La₂Cu₁₅Zn₂ (#166) / DFT-r2SCAN / reflectance (450 nm): 55 % / reflectance (550 nm): 62 % / reflectance (633 nm): 70 % / reflectance (650 nm): 73 %
Ti₅B₆ (#65) / DFT-r2SCAN / reflectance (450 nm): 48 % / reflectance (550 nm): 47 % / reflectance (633 nm): 46 % / reflectance (650 nm): 46 %
ScHf₃Si₄ (#6) / DFT-r2SCAN / reflectance (450 nm): 43 % / reflectance (550 nm): 48 % / reflectance (633 nm): 51 % / reflectance (650 nm): 52 %
Ta₃V₂Ru (#123) / DFT-r2SCAN / reflectance (450 nm): 51 % / reflectance (550 nm): 54 % / reflectance (633 nm): 57 % / reflectance (650 nm): 58 %
Ba2Sr3In4 (P-3m1) / DFT-r2SCAN / reflectance (450 nm): 50 % / reflectance (550 nm): 57 % / reflectance (633 nm): 58 % / reflectance (650 nm): 58 %
Ca₃PtIn₅ (#189) / DFT-r2SCAN / reflectance (450 nm): 60 % / reflectance (550 nm): 68 % / reflectance (633 nm): 65 % / reflectance (650 nm): 64 %
CaAu₆In (#200) / DFT-r2SCAN / reflectance (450 nm): 49 % / reflectance (550 nm): 56 % / reflectance (633 nm): 64 % / reflectance (650 nm): 66 %
Ta₃V₃Ir₂ (#25) / DFT-r2SCAN / reflectance (450 nm): 63 % / reflectance (550 nm): 66 % / reflectance (633 nm): 66 % / reflectance (650 nm): 66 %
AuGaAl (#131) / DFT-r2SCAN / reflectance (450 nm): 61 % / reflectance (550 nm): 43 % / reflectance (633 nm): 46 % / reflectance (650 nm): 52 %
BaPdRuO₆ (#149) / DFT-r2SCAN / reflectance (450 nm): 25 % / reflectance (550 nm): 24 % / reflectance (633 nm): 32 % / reflectance (650 nm): 32 %
RhZn₅ (#71) / DFT-r2SCAN / reflectance (450 nm): 51 % / reflectance (550 nm): 48 % / reflectance (633 nm): 47 % / reflectance (650 nm): 47 %
Rh₄Sn₃Te (#6) / DFT-r2SCAN / reflectance (450 nm): 48 % / reflectance (550 nm): 51 % / reflectance (633 nm): 53 % / reflectance (650 nm): 53 %
Y2Pt4InSi3 (P-4m2) / DFT-r2SCAN / reflectance (450 nm): 43 % / reflectance (550 nm): 42 % / reflectance (633 nm): 50 % / reflectance (650 nm): 51 %
Mg7In4Sn (P-3m1) / DFT-r2SCAN / reflectance (450 nm): 83 % / reflectance (550 nm): 80 % / reflectance (633 nm): 83 % / reflectance (650 nm): 84 %
RuPdAs (F-43m) / DFT-r2SCAN / reflectance (450 nm): 43 % / reflectance (550 nm): 47 % / reflectance (633 nm): 55 % / reflectance (650 nm): 56 %
Y₃Ru₂Ir (#123) / DFT-r2SCAN / reflectance (450 nm): 36 % / reflectance (550 nm): 43 % / reflectance (633 nm): 50 % / reflectance (650 nm): 51 %
Sr₂PdH₆ (#139) / DFT-r2SCAN / reflectance (450 nm): 22 % / reflectance (550 nm): 61 % / reflectance (633 nm): 63 % / reflectance (650 nm): 63 %
Sr3Ag2O5 (Immm) / DFT-r2SCAN / reflectance (450 nm): 13 % / reflectance (550 nm): 16 % / reflectance (633 nm): 27 % / reflectance (650 nm): 29 %
Ti2PtAgAl2 (P-6m2) / DFT-r2SCAN / reflectance (450 nm): 45 % / reflectance (550 nm): 52 % / reflectance (633 nm): 54 % / reflectance (650 nm): 54 %
Zr₃Ir₂Au₃ (#189) / DFT-r2SCAN / reflectance (450 nm): 50 % / reflectance (550 nm): 46 % / reflectance (633 nm): 51 % / reflectance (650 nm): 53 %
Sr₂AuZn₄Si₃ (#115) / DFT-r2SCAN / reflectance (450 nm): 54 % / reflectance (550 nm): 49 % / reflectance (633 nm): 43 % / reflectance (650 nm): 43 %
Ni₄Zn₃Sn (#139) / DFT-r2SCAN / reflectance (450 nm): 35 % / reflectance (550 nm): 46 % / reflectance (633 nm): 57 % / reflectance (650 nm): 58 %
SrHfTiIr₂ (#119) / DFT-r2SCAN / reflectance (450 nm): 45 % / reflectance (550 nm): 45 % / reflectance (633 nm): 47 % / reflectance (650 nm): 47 %
ScMoNi₆ (#25) / DFT-r2SCAN / reflectance (450 nm): 60 % / reflectance (550 nm): 61 % / reflectance (633 nm): 63 % / reflectance (650 nm): 63 %